Crystal & Symmetry & Functional & Conventional cell volume [Å³] & Number of formula units Z \\
\hline
O6Pb2TiZr & Fm-3m & DFT (PBE) & 540.3 & 4 \\